Calculated properties

MoS3 [Imma] by HSEsol → atomic volume 18 Å^3/atom
Cs2S2 [Immm] by r²SCAN+rVV10 → elastic stiffness C44 6.8 GPa, elastic stiffness C55 0.5 GPa, elastic stiffness C66 1.7 GPa
Na5ReO6 [C2/m] by r2SCAN → band-gap shift per unit pressure 11.3 meV/GPa, computed derivative of the band gap with respect to ln V -0.73 eV, computed hydrostatic deformation potential of the lowest direct gap (dE/d ln V) -0.73 eV, bulk modulus 64.8 GPa
MnPt7Ge2Bi2 [I4/mmm], neutral N interstitial, 24-atom cell by r2SCAN → maximum host-atom displacement 0.804 angstrom
Cs2PbCoBr6 [C2/m] by r²SCAN+U+rVV10 shifted to the HSE06 gap → refractive index at 589 nm for light polarized at 10° to b 1.93, refractive index at 589 nm for light polarized at 15° to a 1.93, refractive index n for 589 nm light polarised at 5° to the c axis 2.01
amorphous (Ga2O3)0.256(In2O3)0.248(ZnO)0.496 by r²SCAN+rVV10 (remark: a learned potential made the glass) → harmonic vibrational heat capacity per unit mass at 500 K 0.504 J/g·K, harmonic vibrational heat capacity per unit mass at 600 K 0.519 J/g·K
Rb3CrNp3Se8 [R-3m] by r²SCAN+rVV10 → electronic density of states at the Fermi level N(E_F) 0.18 per eV per atom
Nb4Pt5Sn5 [I-4] by r2SCAN → elastic stiffness C16 -11.5 GPa
B20 RuGe [P213] by PBEsol → atomic volume 14 Å^3/atom
Yb2MgRuO6 [R-3] by r2SCAN → mean Bader charge on ytterbium atoms 2.03 e, mean Bader charge on magnesium atoms 1.76 e, mean Bader charge on ruthenium atoms 1.99 e, mean Bader charge on oxygen atoms -1.30 e
BaRh2(P2O7)2 [P-1] by r2SCAN → maximum polar LO phonon wavenumber 1267 cm^-1
Na2CaHgF6 [R3] by HSE06 → computed E_g (direct) 5.24 eV, computed electronic band gap E_g with SOC included 5.00 eV, computed smallest same-k valence-to-conduction gap with SOC 5.11 eV
IrPtSn4 [P4/mmm], -1.6% biaxial strain in the (001) plane by SG4 → lowest zone-centre optic mode frequency (negative when imaginary) 89.81 cm^-1
Mg3BiSb [P3m1], (0001) surface, ending in half a plane of Mg over Bi, from the bulk band edges by r²SCAN+rVV10 → E_vac − E_CBM 3.3 eV
Tl3PbPu2Te6 [C2/m] by r²SCAN+rVV10 → modulus of the Pu atomic spin moment with SO coupling 4.57 Bohr magnetons
Fr2YInI6 [Fm-3m], Cl-for-I substitution, 1 in 24 by HSE06 → computed largest energy gap near the Fermi level 3.230 eV, computed energy gap between occupied and unoccupied states 3.230 eV
MgAlIO6 [P-31c] by r2SCAN → E_hull 0.0 meV per atom, atomisation energy per atom 4.41 eV atom⁻¹, density ρ 4.79 g/cm^3, spin-orbit-corrected formation energy per atom -1.773 eV atom⁻¹
CaNi3(CO3)4 [R32] by r²SCAN+U → magnetisation μ_0M 0.12 T
SrYPt2Zn2 [P-3m1] by r2SCAN → zz component of the Zn electric-field-gradient tensor in its principal axis system 9.09 ×10²¹ V/m², (V_xx − V_yy)/V_zz at the Zn site 0.00, size of the Zn NMR quadrupolar coupling C_Q 26.8 MHz, highest-frequency Zn NQR line 8.05 MHz
RuGa3 [P42/mnm], at 600 K by r2SCAN → frequency at 50% cumulative lattice thermal conductivity for 100 nm grains 67 cm^-1, frequency at 90% cumulative lattice thermal conductivity for 100 nm grains 196 cm^-1
Hf2WGa3 [R-3m] by PBEsol → DOS within ~0.4 eV of E_F 0.527 states/eV per atom, Hill shear modulus 90.59 GPa, E_VRH 228.4 GPa, elastic constant C11 258.5 GPa, elastic constant C12 95.95 GPa, elastic constant C13 108.5 GPa
Ta5Ga2Sn [I4/mcm] by r2SCAN → electronic density of states at the Fermi level N(E_F) 0.44 per eV per atom
amorphous Zr61W39 by r2SCAN (remark: a learned potential made the glass; some cells are partly ordered) → density ρ 10.3 g/cm^3
La2MgSb4 [P-4m2] by r2SCAN → density ρ 6.04 g/cm^3, E_compound − E_competing phases 27 meV per atom, atomisation energy per atom 3.80 eV atom⁻¹, Fermi-level density of states 0.21 per eV per atom